Computed values

- NbTe₄(110) (P4/mcc)/SrGa₄O₇(001) (C2/c) junction: r2SCAN+rVV10 shortest distance across 2.01 Å, interface dipole -0.94 eV
- ScS(100) (Fm-3m)/Sb₂Se₃(100) (Pnma) junction: r2SCAN+rVV10 shortest distance across 2.67 Å, interface dipole -1.44 eV
- Pnma Co2Si(001) on R-3c GaBO3(10-14): r2SCAN+rVV10 shortest distance across 1.99 Å, interface dipole -0.50 eV
- Fd-3m LaMg2(111) on P-6m2 InSe(0001): r2SCAN+rVV10 shortest distance across 2.58 Å, interface dipole -2.00 eV